Computed values

Within HSE, a randomly substituted solid solution of Sr₁.₅Ba₁.₅V₂O₈ (space group R-3m, rhombohedral) is found to have a computed band gap of 5.33 eV.
Within LDA, RuBiAs (space group P2₁/c, monoclinic) is found to have a computed band gap of 0.00 eV.
Within HSE, copper aluminate (CuAl₂O₄) (space group Fd-3m, cubic) (remark: doubtful: the run may have ended in a false, metastable or unconverged electronic or spin state) is found to have a computed band gap of 0.00 eV.
Zr(IO3)4 (space group P4/n) was studied in HSE, where its computed band gap equals 4.76 eV.
LaAg₃Si (space group Cm, monoclinic) (constrained to the LaAg₃Ga lattice) was studied in LDA, where its computed band gap equals 0.00 eV.
PdCu2Au (space group P4/mmm) was studied in r²SCAN, where its computed band gap equals 0.00 eV.
Ag2Mg2In2TeSe5 (space group P1) was studied in HSE, where its computed band gap equals 1.21 eV.
Ca₄SbAsI₂ (space group P2/m, monoclinic) was studied in HSE, where its computed band gap equals 1.72 eV.